Formula, Space group, Functional, net magnetization [Bohr magnetons per atom]
half-Heusler CoSbTa, -, PBE, 0.00
In₄LaMgRh, "P4/mmm, no. 123", PBE, 0.00
Ge4TeS3, R3, r2SCAN, 0.00
BeFH, "Pmna, no. 53", r2SCAN+rVV10, 0.00
O₇Se₂W, "P1, no. 1", r2SCAN+rVV10, 0.00
chalcopyrite AgAlSe2, I-42d, HSE06, 0.00
AsMnNa, "P-62m, no. 189", r2SCAN, 0.00
RhSi, P-62m, r2SCAN, 0.00